SrCu2SiS4 in #121
functional: r²SCAN
isochoric heat capacity (50 K): 60.8 J/(mol K)
isochoric heat capacity (100 K): 112.8 J/(mol K)
isochoric heat capacity (200 K): 160.0 J/(mol K)
isochoric heat capacity (298 K): 178.4 J/(mol K)
isochoric heat capacity (600 K): 193.6 J/(mol K)
isochoric heat capacity (1000 K): 197.6 J/(mol K)

intermetallic Ca3Mg2Zn7 in #166
functional: r²SCAN
energy above hull: 24 meV/atom
cohesive energy: 1.91 eV/atom
states at Fermi level: 0.43 per eV per atom
unenhanced Sommerfeld coefficient: 12.2 mJ/(mol K²)
density: 4.40 g/cm³

intermetallic CrRhNi2 in #22
functional: PBEsol+DMFT
electronic heat capacity coefficient γ: 35.468 mJ/(mol K²)

CeBi2O4Cl in #123
functional: r2SCAN+U
energy above hull: 1 meV/atom
states at Fermi level: 0.27 per eV per atom
unenhanced Sommerfeld coefficient: 5.12 mJ/(mol K²)
density: 7.80 g/cm³
states at Fermi level with spin-orbit coupling: 0.31 per eV per atom

intermetallic Ba4PdBi8 in #25
functional: r2SCAN+rVV10
energy above hull: 31 meV/atom
cohesive energy: 3.36 eV/atom
states at Fermi level: 0.39 per eV per atom
unenhanced Sommerfeld coefficient: 11.8 mJ/(mol K²)
density: 8.55 g/cm³
formation energy with spin-orbit coupling: -0.782 eV/atom

iron indium silicide (Fe6InSi) in #187
functional: PBEsol+DMFT
electronic heat capacity coefficient γ: 197.84 mJ/(mol K²)

intermetallic MgRhZn in #74, in the MgAgZn lattice
functional: PBEsol+DMFT
electronic heat capacity coefficient γ: 5.496 mJ/(mol K²)

Ca2ZnSbAs in P21/m
functional: r2SCAN+rVV10
vibrational entropy (50 K): 26.5 J/(mol K)
vibrational entropy (100 K): 74.0 J/(mol K)
vibrational entropy (200 K): 145.0 J/(mol K)
vibrational entropy (298 K): 191.5 J/(mol K)
vibrational entropy (600 K): 276.5 J/(mol K)
vibrational entropy (1000 K): 339.5 J/(mol K)